Simulation summary

Au6Ag2Zn3 (space group C2/m); rVV10+SOC; conventional cell volume (Z = 2): 381.3 Å³
Si3As2H6 (space group I-43m, No. 217); r2SCAN meta-GGA; conventional cell volume (Z = 4): 834.7 Å³
LiHg2GaTe4 (space group I-42m, No. 121); DFT (PBEsol); unit cell volume: 510.2 Å³; number of atoms in the cell: 16
Ba3Pb(BO3)3 (space group R-3, No. 148); r2SCAN meta-GGA; cell volume (hexagonal axes): 1414 Å³; number of formula units Z: 6
AuSi2 (space group Pbca, No. 61); r2SCAN meta-GGA; unit cell volume: 419.1 Å³; number of atoms in the cell: 24
MgLu2TiO6 (space group P4/mmm, No. 123); SevenNet-l3i5 (machine-learned potential); cell volume (10 atoms): 113.1 Å³; volume per atom: 11.31 Å³
Zr3TaSe8 (space group C2/m, No. 12); r2SCAN+D3(BJ)-ATM; unit cell volume: 594.0 Å³; number of formula units Z: 2; volume per atom: 24.75 Å³
Al3PAsSb (space group P3m1, No. 156); r2SCAN meta-GGA; unit cell volume: 578.8 Å³; number of formula units Z: 4; volume per atom: 24.12 Å³
Sc4O4I3Br (space group Cm, No. 8); r2SCAN+D3(BJ)-ATM; unit cell volume: 523.5 Å³; number of formula units Z: 2
Na2SrMgBi2 (space group P-4m2, No. 115); MACE-MPA-0 (machine-learned potential); unit-cell volume: 206.2 Å³; number of formula units Z: 1
Y2ZnGe (space group C2/m, No. 12); HSE06 hybrid DFT; unit-cell volume: 179.7 Å³; number of atoms in the cell: 8; volume per atom: 22.46 Å³
ScHf3Si4 (space group Pm, No. 6); r2SCAN+rVV10; unit-cell volume: 136.1 Å³; number of formula units Z: 1
C9H7IN2O (space group P-1, No. 2); r2SCAN+rVV10; cell volume V (Z = 2): 456.4 Å³
V3PtN (space group C2/m, No. 12); PET-OMat-S (machine-learned potential); unit cell volume (20 atoms): 242.4 Å³
SrCa5Se6 (space group C2/m, No. 12); r2SCAN+D3(BJ); volume of the unit cell: 633.6 Å³; number of atoms in the cell: 24; volume per atom: 26.40 Å³
Ni6ZnAl8 (space group R-3); r2SCAN meta-GGA; unit-cell volume (hexagonal axes, Z = 3): 608.4 Å³